Simulation summary

DFT (r2SCAN) run on hexagonal Al2Mo3O8 (No. 186) finished: cell volume V = 268.8 Å³, number of atoms in the cell = 26
DFT (PBEsol) run on L12 TiRh3 finished: cell volume V = 54.82 Å³, number of formula units Z = 1
HSE06+D3 run on triclinic C8H12S4 (No. 2) finished: cell volume V (Z = 1) = 273.9 Å³
DFT (PBEsol) run on monoclinic Ag2Al2Se3Te (No. 5) (remark: doubtful: two programs disagree under PBEsol) finished: cell volume V = 406.7 Å³, number of formula units Z = 2
SevenNet-l3i5 (machine-learned potential) run on rhombohedral ScTi2AsO6 (No. 146) finished: cell volume V (hexagonal axes, 30 atoms) = 368.2 Å³
rev-vdW-DF2 run on monoclinic Sn2SF2 (No. 12) finished: cell volume V = 415.2 Å³, number of formula units Z = 4, volume per atom = 20.76 Å³
DFT (r2SCAN) run on InGaAsP (I212121) finished: cell volume V = 385.6 Å³, number of formula units Z = 4
DFT (r2SCAN) run on tetragonal Li2BaTiS4 (No. 121) finished: cell volume V (16 atoms) = 369.3 Å³
r2SCAN+U run on LiNi2O4 (P4332) finished: cell volume V (Z = 8) = 518.6 Å³, volume per atom = 9.260 Å³
DFT (r2SCAN) run on tetragonal Ba3CaMg2 (No. 123) finished: cell volume V = 277.5 Å³, number of formula units Z = 1
DFT (r2SCAN) run on tetragonal DyScOS2 (No. 129) finished: cell volume V = 186.5 Å³, number of formula units Z = 2
Stillinger-Weber (force field) run on Cd4HgSSeTe3 (Cm) finished: cell volume V = 612.6 Å³, number of formula units Z = 2
GFN1-xTB (tight binding) run on trigonal MoW3S7Se (No. 156) (remark: doubtful: it relaxed to a cell whose proportions differ from the given one's by over 8%) finished: cell volume V = 207.6 Å³, number of formula units Z = 1, volume per atom = 17.30 Å³
DFT (LDA) run on hexagonal LaPd (No. 194) finished: cell volume V = 99.98 Å³, number of atoms in the cell = 4
DFT (r2SCAN) run on orthorhombic Ni6CuBe2 (No. 71) finished: cell volume V (18 atoms) = 179.6 Å³
DFT (PBEsol) run on tetragonal CrFeCuIn (No. 99) (remark: not the ground state) finished: cell volume V (4 atoms) = 56.20 Å³, volume per atom = 14.05 Å³
r2SCAN+rVV10 run on hexagonal KNbTe2 (No. 194) finished: cell volume V (8 atoms) = 223.4 Å³, volume per atom = 27.92 Å³
DFT (r2SCAN) run on trigonal MgTiPd2Ga2 (No. 164) finished: cell volume V = 95.52 Å³, number of atoms in the cell = 6
DFT (PBEsol) run on trigonal LaSc3O6 (No. 156) finished: cell volume V (10 atoms) = 121.2 Å³
DFT (PBEsol) run on In2GaN3 (Imm2) finished: cell volume V = 168.1 Å³, number of atoms in the cell = 12
DFT (PBE) run on orthorhombic Na2AgAs (No. 63) finished: cell volume V (16 atoms) = 375.0 Å³
DFT (r2SCAN) run on monoclinic Ca9(O2)(OH)16 (No. 12) finished: cell volume V = 964.9 Å³, number of atoms in the cell = 86, volume per atom = 11.22 Å³
SevenNet-0 (machine-learned potential) run on cubic niobium (No. 229) finished: cell volume V = 36.58 Å³, number of atoms in the cell = 2
PET-OMAD-S (machine-learned potential) run on orthorhombic SrPtO3 (No. 63) finished: cell volume V (Z = 4) = 245.4 Å³, volume per atom = 12.27 Å³
r2SCAN+rVV10 run on tetragonal CsTi2W5Bi (No. 129) finished: cell volume V (Z = 2) = 396.0 Å³, volume per atom = 22.00 Å³
rev-vdW-DF2 run on ScInTe3 (Cmc21) finished: cell volume V (20 atoms) = 634.4 Å³
DFT (r2SCAN) run on monoclinic NaZn(SO4)F (No. 15) finished: cell volume V (Z = 4) = 369.9 Å³
DFT (r2SCAN) run on Cu2CdSnO4 (I4mm) finished: cell volume V = 203.8 Å³, number of atoms in the cell = 16
DFT (PBEsol) run on cubic Zr8CN (No. 225) finished: cell volume V = 749.7 Å³, number of formula units Z = 4, volume per atom = 18.74 Å³
PET-OMat-S (machine-learned potential) run on hexagonal iron disilicide (No. 191) finished: cell volume V (3 atoms) = 39.08 Å³
DFT (PBEsol) run on tetragonal WBO4 (No. 82) finished: cell volume V (12 atoms) = 196.7 Å³
r2SCAN+U run on KMo2TeF5 (P4/mmm) finished: cell volume V = 173.9 Å³, number of formula units Z = 1, volume per atom = 19.32 Å³